First-principles data

At the hybrid DFT (HSE06) level, TaV<sub>2</sub>C<sub>2</sub> (R-3m) shows a volume of the conventional unit cell (hexagonal axes) of 163.0 Å³ and a number of formula units Z of 3.
According to DFT (r2SCAN), Hf<sub>2</sub>Ta<sub>2</sub>C<sub>2</sub>AsP (P-6m2) has a volume of the conventional unit cell of 115.8 Å³ and a number of atoms in the cell of 8.
At the PET-OMat-S (machine-learned potential) level, Ga<sub>2</sub>Al<sub>2</sub>Sb<sub>3</sub>As (Pm) shows a volume of the conventional unit cell of 454.7 Å³ and a number of formula units Z of 2.
According to SevenNet-l3i5 (machine-learned potential), LaFe<sub>2</sub>AlO<sub>6</sub> (P4/mmm) has a volume of the conventional unit cell of 118.5 Å³ and a number of formula units Z of 1.
At the DFT (r2SCAN) level, Heusler ScAu<sub>2</sub>Al shows a volume of the conventional unit cell of 281.0 Å³ and a number of atoms in the cell of 16.
At the rev-vdW-DF2 level, WV<sub>3</sub>SeTe<sub>7</sub> (Pm) shows a volume of the conventional unit cell (12 atoms) of 286.6 Å³.
At the DFT (r2SCAN) level, BaCo2N2 (I4/mcm) shows a volume of the conventional unit cell of 328.4 Å³ and a number of atoms in the cell of 20.
According to r2SCAN+U, CuFeF<sub>6</sub> (P2/c) has a volume of the conventional unit cell of 190.2 Å³ and a number of formula units Z of 2.
At the N12 level, Hf<sub>3</sub>VNi<sub>4</sub> (P4/mmm) shows a volume of the conventional unit cell of 116.5 Å³ and a number of formula units Z of 1.
According to PET-OMat-S (machine-learned potential), VRuSi (F-43m) has a volume of the conventional unit cell of 186.3 Å³ and a number of formula units Z of 4.
According to r2SCAN+rVV10, C<sub>16</sub>H<sub>15</sub>NO<sub>3</sub>S<sub>2</sub> (P-1) has a volume of the conventional unit cell (74 atoms) of 766.6 Å³.
According to optB88-vdW, Cu2CdSiSe4 (I-42m) has a volume of the conventional unit cell (Z = 2) of 369.5 Å³.
At the DFT (PBEsol) level, HfZrN2O (I4mm) shows a volume of the conventional unit cell of 173.2 Å³, a number of atoms in the cell of 10 and a volume per atom of 17.32 Å³.
According to DFT (r2SCAN), cadmium aluminum sulfide (CdAl<sub>2</sub>S<sub>4</sub>) (P-42m) has a volume of the conventional unit cell of 158.0 Å³ and a number of formula units Z of 1.
At the DFT (r2SCAN) level, Cu<sub>2</sub>IrO<sub>4</sub> (Fd-3m) shows a volume of the conventional unit cell (Z = 8) of 603.7 Å³.
According to DFT (PBEsol), NbRh<sub>4</sub>Al<sub>5</sub> (P4/mmm) has a volume of the conventional unit cell (Z = 1) of 137.8 Å³.
According to DFT (PBE), carbon dioxide (CO<sub>2</sub>) (Cc) has a volume of the conventional unit cell (24 atoms) of 194.5 Å³.
At the rVV10 level, europium oxysulfate (Eu<sub>2</sub>O<sub>2</sub>(SO<sub>4</sub>)) (C2/c) shows a volume of the conventional unit cell (36 atoms) of 459.7 Å³ and a volume per atom of 12.77 Å³.
According to optB86b-vdW, hashemite (barium chromate(VI)) has a volume of the conventional unit cell (Z = 4) of 365.3 Å³.
At the PET-OMAD-S+D3(BJ) (machine-learned potential) level, MoSeTe (R3m) shows a volume of the conventional unit cell (hexagonal axes) of 184.6 Å³ and a number of formula units Z of 3.
At the r2SCAN+rVV10 level, CdZnTe2 (Pna21) shows a volume of the conventional unit cell of 499.0 Å³ and a number of atoms in the cell of 16.
At the PET-OMAD-S (machine-learned potential) level, kesterite AZTS shows a volume of the conventional unit cell (16 atoms) of 356.5 Å³.
At the DFT (r2SCAN) level, Zr<sub>8</sub>In<sub>4</sub>GaSn<sub>3</sub> (I4/mmm) shows a volume of the conventional unit cell (Z = 2) of 693.4 Å³ and a volume per atom of 21.67 Å³.
At the MACE-MPA-0+D3(BJ) (machine-learned potential) level, CsTlTeSe2 (C2/m) shows a volume of the conventional unit cell of 731.8 Å³ and a number of atoms in the cell of 20.